Simulation summary

## Rb2HfBr2F4 (I4/mmm)
r²SCAN+rVV10 results
size of the Hf NMR quadrupolar coupling C_Q: 3841 MHz
highest Hf NQR frequency: 823 MHz
EFG tensor eigenvalue V_zz for Br: 12.4 ×10²¹ V/m²
η of the EFG at Br: 0.00
size of the Br NMR quadrupolar coupling C_Q: 92.3 MHz
highest Br NQR frequency: 46.2 MHz

## TiNb2Ir (P4_2/mmc)
r2SCAN results
size of the Nb NMR quadrupolar coupling C_Q: 92.4 MHz
highest Nb NQR frequency: 15.4 MHz

## NbPd5Al (P4/mmm)
r2SCAN results
size of the Al NMR quadrupolar coupling C_Q: 0.992 MHz
highest Al NQR frequency: 0.298 MHz

## Sr4Bi4Mn2Nb4O23 (C2/m)
r²SCAN+U results
size of the Bi NMR quadrupolar coupling C_Q: 406 MHz
highest Bi NQR frequency: 67.4 MHz
EFG tensor eigenvalue V_zz for Mn: 5.56 ×10²¹ V/m²
η of the EFG at Mn: 0.97
size of the Mn NMR quadrupolar coupling C_Q: 44.3 MHz
highest Mn NQR frequency: 11.8 MHz

## La2NSe (R-3m)
r2SCAN results
size of the N NMR quadrupolar coupling C_Q: 0.144 MHz
highest N NQR frequency: 0.108 MHz
EFG tensor eigenvalue V_zz for Se: 2.79 ×10²¹ V/m²
η of the EFG at Se: 0.00

## C6H16I2N2Pd (C2/c)
r²SCAN+rVV10 results
size of the I NMR quadrupolar coupling C_Q: 963 MHz
highest I NQR frequency: 287 MHz

## C14H15NO2 (Aea2)
r²SCAN+rVV10 results
size of the N NMR quadrupolar coupling C_Q: 5.50 MHz
highest N NQR frequency: 4.23 MHz

## K2LiCrCl6 (P-3m1)
r²SCAN+U+rVV10 results
size of the Li NMR quadrupolar coupling C_Q: 0.042 MHz
highest Li NQR frequency: 0.021 MHz
EFG tensor eigenvalue V_zz for Cr: -0.079 ×10²¹ V/m²
η of the EFG at Cr: 0.02
size of the Cr NMR quadrupolar coupling C_Q: 0.286 MHz
highest Cr NQR frequency: 0.143 MHz

## SrMg2Ag9 (R-3m)
r2SCAN results
size of the Mg NMR quadrupolar coupling C_Q: 0.338 MHz
highest Mg NQR frequency: 0.101 MHz

## CsSbClF3 (I-42m)
r2SCAN results
size of the Cl NMR quadrupolar coupling C_Q: 18.0 MHz
highest Cl NQR frequency: 8.99 MHz

## Na3Mn2CrSe6 (C2/m)
r2SCAN results
size of the Cr NMR quadrupolar coupling C_Q: 1.96 MHz
highest Cr NQR frequency: 0.979 MHz

## Ba2Ca2Bi2Se (I4/mmm)
r²SCAN+rVV10 results
size of the Ca NMR quadrupolar coupling C_Q: 4.83 MHz
highest Ca NQR frequency: 1.03 MHz
EFG tensor eigenvalue V_zz for Bi: -12.4 ×10²¹ V/m²
η of the EFG at Bi: 0.00
size of the Bi NMR quadrupolar coupling C_Q: 127 MHz
highest Bi NQR frequency: 21.1 MHz

## C7H6CuN4 (Cmcm)
r²SCAN+rVV10 results
size of the N NMR quadrupolar coupling C_Q: 3.20 MHz
highest N NQR frequency: 2.64 MHz

## Zr5Ga3S (P6_3/mcm)
r2SCAN results
size of the S NMR quadrupolar coupling C_Q: 4.87 MHz
highest S NQR frequency: 2.43 MHz

## VCo2Pt6 (C2/m)
r2SCAN results
size of the Co NMR quadrupolar coupling C_Q: 23.3 MHz
highest Co NQR frequency: 4.85 MHz

## LaMgPd (Pnma)
r2SCAN results
size of the Mg NMR quadrupolar coupling C_Q: 1.37 MHz
highest Mg NQR frequency: 0.401 MHz
EFG tensor eigenvalue V_zz for Pd: 10.0 ×10²¹ V/m²
η of the EFG at Pd: 0.88
size of the Pd NMR quadrupolar coupling C_Q: 160 MHz
highest Pd NQR frequency: 43.2 MHz

## RbCuInF6 (Imma)
r²SCAN+U results
size of the Cu NMR quadrupolar coupling C_Q: 152 MHz
highest Cu NQR frequency: 75.9 MHz
EFG tensor eigenvalue V_zz for In: -6.24 ×10²¹ V/m²
η of the EFG at In: 0.97
size of the In NMR quadrupolar coupling C_Q: 117 MHz
highest In NQR frequency: 17.9 MHz

## RbH3Cl4 (R-3c)
r2SCAN results
size of the H NMR quadrupolar coupling C_Q: 0.110 MHz
highest H NQR frequency: 0.083 MHz

## ordered CuGa0.5Al0.5 (Pmmn)
r2SCAN results
size of the Ga NMR quadrupolar coupling C_Q: 8.84 MHz
highest Ga NQR frequency: 4.92 MHz
EFG tensor eigenvalue V_zz for Al: 0.90 ×10²¹ V/m²
η of the EFG at Al: 0.27
size of the Al NMR quadrupolar coupling C_Q: 3.20 MHz
highest Al NQR frequency: 0.947 MHz

## VAu3Al (P-1)
r2SCAN results
size of the Al NMR quadrupolar coupling C_Q: 0.913 MHz
highest Al NQR frequency: 0.269 MHz

## Cs2MgGeTe4 (I-42m)
r²SCAN+rVV10 results
size of the Mg NMR quadrupolar coupling C_Q: 3.71 MHz
highest Mg NQR frequency: 1.11 MHz
EFG tensor eigenvalue V_zz for Ge: -0.66 ×10²¹ V/m²
η of the EFG at Ge: 0.00
size of the Ge NMR quadrupolar coupling C_Q: 3.13 MHz
highest Ge NQR frequency: 0.521 MHz

## La3CrIn3Ge2 (P-62m)
r2SCAN results
size of the Cr NMR quadrupolar coupling C_Q: 5.41 MHz
highest Cr NQR frequency: 2.71 MHz
EFG tensor eigenvalue V_zz for In: -14.7 ×10²¹ V/m²
η of the EFG at In: 0.12
size of the In NMR quadrupolar coupling C_Q: 274 MHz
highest In NQR frequency: 45.6 MHz

## ScRh3Zn2 (P-3m1)
r2SCAN results
size of the Zn NMR quadrupolar coupling C_Q: 1.23 MHz
highest Zn NQR frequency: 0.368 MHz

## HfCrGe (Pnma)
r2SCAN results
size of the Cr NMR quadrupolar coupling C_Q: 2.44 MHz
highest Cr NQR frequency: 1.23 MHz
EFG tensor eigenvalue V_zz for Ge: -1.72 ×10²¹ V/m²
η of the EFG at Ge: 0.89
size of the Ge NMR quadrupolar coupling C_Q: 8.15 MHz
highest Ge NQR frequency: 1.27 MHz

## Ni2MnS6 (C2/m)
r²SCAN+rVV10 results
size of the Mn NMR quadrupolar coupling C_Q: 8.09 MHz
highest Mn NQR frequency: 2.27 MHz

## CsYbS2 (R-3m)
r²SCAN+rVV10 results
size of the S NMR quadrupolar coupling C_Q: 2.90 MHz
highest S NQR frequency: 1.45 MHz

## CaPdAs (Pnma)
r2SCAN results
size of the As NMR quadrupolar coupling C_Q: 53.6 MHz
highest As NQR frequency: 27.3 MHz

## LiCrP2Se6 (C2)
r²SCAN+rVV10 results
size of the Cr NMR quadrupolar coupling C_Q: 1.28 MHz
highest Cr NQR frequency: 0.663 MHz
EFG tensor eigenvalue V_zz for P: -0.142 ×10²¹ V/m²
η of the EFG at P: 0.93

## C3H4CuN3S (P2_1/c)
r²SCAN+rVV10 results
size of the S NMR quadrupolar coupling C_Q: 35.7 MHz
highest S NQR frequency: 18.0 MHz

## Cu2ZnSbS4 (I-42m)
r2SCAN results
size of the Zn NMR quadrupolar coupling C_Q: 2.87 MHz
highest Zn NQR frequency: 0.861 MHz
EFG tensor eigenvalue V_zz for Sb: 3.21 ×10²¹ V/m²
η of the EFG at Sb: 0.00
size of the Sb NMR quadrupolar coupling C_Q: 42.1 MHz
highest Sb NQR frequency: 12.6 MHz

## Sc3Bi2Sb (Immm)
r²SCAN+rVV10 results
size of the Sb NMR quadrupolar coupling C_Q: 19.2 MHz
highest Sb NQR frequency: 5.76 MHz

## Mg3Hf2Zr2 (Cmmm)
r2SCAN results
size of the Zr NMR quadrupolar coupling C_Q: 8.90 MHz
highest Zr NQR frequency: 2.37 MHz